First-principles data

GaCoV6 (space group Pm-3, cubic) / r2SCAN / average Bader volume per V atom: 11.6 Å³ / average Bader volume per Co atom: 16.3 Å³ / average Bader volume per Ga atom: 16.6 Å³
PdIrNb (space group Cmcm, orthorhombic) / r2SCAN / average Bader volume per Nb atom: 12.1 Å³ / average Bader volume per Ir atom: 18.9 Å³ / average Bader volume per Pd atom: 15.8 Å³
Mg2NbPd3Sb3 (space group Cc) / r2SCAN / average Bader volume per Mg atom: 6.2 Å³ / average Bader volume per Nb atom: 16.1 Å³ / average Bader volume per Pd atom: 23.4 Å³ / average Bader volume per Sb atom: 28.7 Å³
Am2AtBr3 (space group P63mc) / r2SCAN+rVV10 / average Bader volume per Am atom: 24.8 Å³ / average Bader volume per At atom: 52.6 Å³ / average Bader volume per Br atom: 39.8 Å³
Pd2MnSc (space group P4/mmm, tetragonal) / r2SCAN / average Bader volume per Sc atom: 10.1 Å³ / average Bader volume per Mn atom: 12.8 Å³ / average Bader volume per Pd atom: 20.8 Å³
Ga2In5Mg5 (space group C2/m, monoclinic) / r2SCAN / average Bader volume per Mg atom: 8.3 Å³ / average Bader volume per In atom: 33.9 Å³ / average Bader volume per Ga atom: 26.7 Å³
AgSeO4 (space group P-1) / r2SCAN / average Bader volume per Ag atom: 18.3 Å³ / average Bader volume per Se atom: 8.4 Å³ / average Bader volume per O atom: 15.7 Å³
K4IBr3 (space group Cmmm) / r2SCAN+rVV10 / average Bader volume per K atom: 22.2 Å³ / average Bader volume per I atom: 58.8 Å³ / average Bader volume per Br atom: 49.2 Å³